DFT results

Q: What does DFT-LDA give for monoclinic NaIn$_{2}$GaCl$_{4}$ (sodium indium gallium chloride) (No. 10)?
A: The cell volume V (Z = 1) is 202.6 Å³ and the volume per atom is 25.32 Å³.

Q: What does r²SCAN+rVV10 give for SrCu2F6 (C2/c)?
A: The cell volume V (144 atoms) is 1869 Å³ and the volume per atom is 12.98 Å³.

Task: estimate the r²SCAN-L result for cubic cesium sodium bismuth chloride (No. 225).
Answer: cell volume V (40 atoms) 1269 Å³

Task: estimate the GGA-PBE result for cubic ordered Ga$_{0.25}$In$_{0.75}$N (No. 215).
Answer: cell volume V (8 atoms) 119.2 Å³